DFT results

formula  symmetry  theory  result
tetragonal MgCu₂B₂  I4/mmm, tetragonal  GGA-PBEsol  cell volume V (Z = 2) 104.3 Å³; volume per atom 10.43 Å³
HfO2  Pca21  GGA-PBEsol  cell volume V 130.6 Å³; number of atoms in the cell 12; volume per atom 10.88 Å³